| crystal | symmetry | functional | result |
|---|---|---|---|
| EuMn4Al8 | I4/mmm | r2SCAN | cell volume 415.2 Å³; number of atoms in the cell 26 |
| CaIr5 | No. 191 | PBEsol | cell volume 102.5 Å³; number of formula units Z 1 |
| Co2Pd2Mn | No. 107 | PET-OMat-S (machine-learned potential) | unit-cell volume 132.9 Å³; number of formula units Z 2 |
| Mg3P2 (trimagnesium diphosphide) | No. 164 | PET-OMat-S (machine-learned potential) | cell volume V (Z = 1) 98.18 Å³ |
| WRh2 | Pnma | r2SCAN | cell volume V (12 atoms) 171.4 Å³ |
| Hf2Nb3N5 | R-3m | PBEsol | unit cell volume (hexagonal axes) 324.6 Å³; number of atoms in the cell 30 |
| Nb2Ru2CN2 | No. 44 | r2SCAN+SOC | conventional cell volume 158.1 Å³; number of atoms in the cell 14; volume per atom 11.30 Å³ |
| Co2N | Pnnm | r2SCAN | unit-cell volume (6 atoms) 53.65 Å³; volume per atom 8.942 Å³ |